compound & space group & system & method & result \\
\hline
Ti$_5$NbC$_3$N$_3$ & P3m1, no. 156 & neutral N vacancy (site 2 of 3), 48-atom simulation cell & HISS & density of states within about 0.4 eV of the Fermi energy 0.246 states/eV per atom \\
Co8N & Fm-3m & - & r2SCAN & density of states within about 0.4 eV of the Fermi energy 0.831 states/eV per atom; spin polarization near the Fermi level -67.11 %; largest on-site spin moment 2.084 μ_B \\
AgBi2F8 & C2/m & at 15 GPa & r2SCAN & density of states within about 0.4 eV of the Fermi energy 0.516 states/eV per atom \\
B8 aluminum arsenide & - & Cd dopant on an Al site, on 1 of 24 sublattice sites & PBEsol & density of states within about 0.4 eV of the Fermi energy 0.272 states/eV per atom \\
antiperovskite Sc3InN & Pm-3m & Pb substituting for In, 1 in 7 & HSE06 & density of states within about 0.4 eV of the Fermi energy 0.409 states/eV per atom \\
NiCu$_3$ & I4/mmm, no. 139 & - & WC & density of states within about 0.4 eV of the Fermi energy 0.624 states/eV per atom \\
InGa$_4$As$_3$Sb$_2$ & R3m, no. 160 & Pb dopant on a Ga site (next to 3 As and 1 Sb), on 1 of 12 sublattice sites & mTASK & density of states within about 0.4 eV of the Fermi energy 0.090 states/eV per atom \\
Zr$_3$In$_2$S$_6$ & C2/m, no. 12 & (010) in-plane biaxial strain of -2.25%, no out-of-plane cell relaxation & PBEsol & density of states within about 0.4 eV of the Fermi energy 0.336 states/eV per atom; strain energy 8.271 meV per atom; average in-plane stress (σ$_{xx}$ + σ$_{yy}$)/2 (tensile > 0) -2.652 GPa \\
VPt$_3$S$_8$ & P$\bar{3}$m1, no. 164 & - & vdW-DF-cx & density of states within about 0.4 eV of the Fermi energy 0.274 states/eV per atom; spin polarization near the Fermi level 64.86 %; largest on-site spin moment 1.206 μ_B \\
TiGaAl & I41/amd & - & PBEsol & density of states within about 0.4 eV of the Fermi energy 0.445 states/eV per atom \\
Au5Cu3 & Cmmm & Cd substituting for Au (site 1 of 3), 1 in 20 & r²SCAN+rVV10 & density of states within about 0.4 eV of the Fermi energy 0.275 states/eV per atom \\
TaW$_2$N$_3$ & R32, no. 155 & - & WC & density of states within about 0.4 eV of the Fermi energy 0.459 states/eV per atom \\
BaOsGeO$_6$ & P$\bar{3}$1m, no. 162 & - & PBEsol & density of states within about 0.4 eV of the Fermi energy 0.801 states/eV per atom; energy relative to the P312 ordering 120.8 meV per atom \\
ScGe$_3$ & Cmcm, no. 63 & - & r2SCAN & density of states within about 0.4 eV of the Fermi energy 0.323 states/eV per atom \\
Sc$_4$SiS$_4$ & Cc, no. 9 & - & r2SCAN & density of states within about 0.4 eV of the Fermi energy 0.503 states/eV per atom \\
Ti$_2$Ni$_3$ & C2/m, no. 12 & - & AM05 & density of states within about 0.4 eV of the Fermi energy 0.899 states/eV per atom \\
ordered Hf$_{0.5}$Zr$_{0.5}$Co$_2$ & P$\bar{3}$m1, no. 164 & - & r2SCAN & density of states within about 0.4 eV of the Fermi energy 1.070 states/eV per atom; spin polarization near the Fermi level -38.48 %; largest on-site spin moment 1.568 μ_B \\
CaLa$_2$AgAu$_5$ & Amm2, no. 38 & - & PBEsol & density of states within about 0.4 eV of the Fermi energy 0.628 states/eV per atom; Hill-averaged shear modulus G$_H$ 14.86 GPa; aggregate Young's modulus Y (VRH) 41.71 GPa; highest Γ-point phonon frequency of the simulation cell 169.3 cm-1; formation energy referenced to the P6/mmm phases of CaLa$_2$Ag$_6$ and CaLa$_2$Au$_6$ -12.26 meV per atom; VRH Poisson's ratio 0.404 \\
WMo3Cu2Al10 & Cmmm & neutral Al-on-Mo antisite (next to 12 Al), 32-atom cell & vdW-DF3-opt2 & density of states within about 0.4 eV of the Fermi energy 0.288 states/eV per atom \\
HfZr$_3$Cr$_2$Mn$_6$ & R3m, no. 160 & - & PBEsol & density of states within about 0.4 eV of the Fermi energy 1.038 states/eV per atom; spin polarization near the Fermi level 18.57 %; largest on-site spin moment 0.969 μ_B; formation energy referenced to the R$\bar{3}$m phases of Zr$_2$CrMn$_3$ and Hf$_2$CrMn$_3$ 0.544 meV per atom \\
rock-salt gallium telluride & Fm$\bar{3}$m, no. 225 & Au dopant on a Ga site, on 1 of 16 sublattice sites & r²SCAN+SOC & density of states within about 0.4 eV of the Fermi energy 0.362 states/eV per atom \\
Pd$_4$Cd$_4$Bi & C2/m, no. 12 & - & r2SCAN & density of states within about 0.4 eV of the Fermi energy 0.356 states/eV per atom \\
Zr$_4$ZnN$_3$ & P6$_3$/mmc, no. 194 & - & HSE06 & density of states within about 0.4 eV of the Fermi energy 0.306 states/eV per atom \\
Ti$_6$O & P$\bar{3}$1c, no. 163 & (0001) biaxial strain, ε = +2% & PBEsol & density of states within about 0.4 eV of the Fermi energy 0.887 states/eV per atom; strain energy 9.417 meV per atom; average in-plane stress (σ$_{xx}$ + σ$_{yy}$)/2 (tensile > 0) 5.065 GPa \\